Simulation summary

We ran r²SCAN on Cu3Au2Al (space group Cmmm) and found that its average interband ε₂ between 800 and 2500 nm is 35.
When PdPu (space group Pnma) is calculated with r²SCAN, the average interband ε₂ between 800 and 2500 nm is 35.
We ran r²SCAN on Ge₂Mg₂Ru (space group C2/m) and found that its average interband ε₂ between 800 and 2500 nm is 30.
When GaHf₃ (space group Cmcm) is calculated with r²SCAN, the average interband ε₂ between 800 and 2500 nm is 27.
We ran r2SCAN+rVV10 on BeCsP (space group P4/nmm) and found that its average interband ε₂ between 800 and 2500 nm is 3.6.
We ran r²SCAN on GaTi₂ (space group P6₃/mmc) and found that its average interband ε₂ between 800 and 2500 nm is 32.
We ran r²SCAN on Hf₃Zn₂ (space group P4/mmm) and found that its average interband ε₂ between 800 and 2500 nm is 33.
We ran r²SCAN on Rh2TiIn (space group I4/mmm) and found that its average interband ε₂ between 800 and 2500 nm is 18.
When Au₄CdInY₂ (space group P4/mmm) is calculated with r²SCAN, the average interband ε₂ between 800 and 2500 nm is 38.
We ran r²SCAN on Sb₃Si₃Y₁₀ (space group P-62m) and found that its average interband ε₂ between 800 and 2500 nm is 19.
We ran r²SCAN on HfPdRh₂ (space group P4/mmm) and found that its average interband ε₂ between 800 and 2500 nm is 34.
We ran r²SCAN on Ni₄Pt (space group I4/m) and found that its average interband ε₂ between 800 and 2500 nm is 42.